Computed values

chalcopyrite cadmium germanium phosphide [I-42d] was studied in TASK, where its calculated excess of the least direct gap over the band gap in TASK equals 0.00 eV.
Within TASK, CuCsO [I4/mmm] is found to have a calculated excess of the least direct gap over the band gap in TASK of 0.00 eV.